Calculated properties

compound, symmetry, system, theory, remark, highest optical phonon frequency at Γ [cm^-1]
tetragonal NiCoGa2, No. 123, -, PBEsol, without LO-TO splitting, 243
rhombohedral Al3N2As, No. 155, -, rVV10, without LO-TO splitting, 866
tetragonal TaRuN, No. 129, -, MACE-MPA-0 (machine-learned potential), doubtful: it relaxed to a cell whose proportions differ from the given one's by over 8%; without LO-TO splitting, 380
trigonal La4InAl3N8, No. 152, -, HSE06, without LO-TO splitting, 807
triclinic CsVOBrCl3, No. 1, "+2% biaxial strain in the (100) plane, other dimensions held", PBEsol, without LO-TO splitting, 1046
orthorhombic Mg2SO, No. 65, +1.8% shear strain between [010] and [100], r²SCAN+D3(BJ)-ATM, without LO-TO splitting, 556
tetragonal CdAu2F8, No. 124, -, r2SCAN, without LO-TO splitting, 642
tetragonal LaZnAl3, No. 119, -, PBEsol, without LO-TO splitting, 390
tetragonal BaIn2O2, No. 141, on the lattice of BaAu2O2, HSE06, without LO-TO splitting, 472
NiCuAl, Imma, on the lattice of TiCuAl, r2SCAN, without LO-TO splitting, 503
monoclinic YCu2F6, No. 12, -, r2SCAN, without LO-TO splitting, 468
GeSeTe, -, "two-dimensional crystal, -1% biaxial strain in its plane", SOGGA, without LO-TO splitting, 260
ZrNiSi4, R-3m, -, r2SCAN, without LO-TO splitting, 424
monoclinic AsPO4, No. 11, -, r²SCAN+rVV10, has imaginary modes; without LO-TO splitting, 1134
orthorhombic Ag2TiSeTe2, No. 36, on the lattice of Ag2SnSeTe2, r2SCAN, without LO-TO splitting, 285
orthorhombic CaSn2Se3, No. 71, +2.25% shear strain between [001] and [010], HSE06, "doubtful: the cells may differ in a second way, such as a distortion that only some of them made, so their differences needn't come from the stated change; without LO-TO splitting", 183
tetragonal Li2TlAsO4, No. 121, -, r²SCAN+D4, without LO-TO splitting, 786
orthorhombic BiCuTe2, No. 62, -, r²SCAN+rVV10, without LO-TO splitting, 177
orthorhombic La3PS2, No. 71, on the lattice of Y3PS2, HSE06, without LO-TO splitting, 351